Simulation summary

* Mn2WAl (space group P4/mmm, no. 123): r²SCAN avg. Bader vol. (Mn) 13.4 Å3, avg. Bader vol. (W) 18.2 Å3, avg. Bader vol. (Al) 9.3 Å3
* CsAg2OsBr8 (space group P-1): r²SCAN+rVV10 N(EF) with SOC 0.41 per eV per atom
* I-42d AgInSe2(110) on I-42d CuAlTe2(110): r²SCAN+rVV10 (remark: not checked against measurements) valence band step from CuAlTe2 to AgInSe2 -0.64 eV, conduction band step from CuAlTe2 to AgInSe2 -1.86 eV
* BaCu5AuP2 (space group P4/mmm): r²SCAN barium 5p occupation number per atom 6.0, Ba 5p-band center vs. EF (occupied states) -13.79 eV, copper 3d occupation number per atom 9.8, Cu 3d-band center vs. EF (occupied states) -2.99 eV, gold 5d occupation number per atom 9.8, Au 5d-band center vs. EF (occupied states) -4.70 eV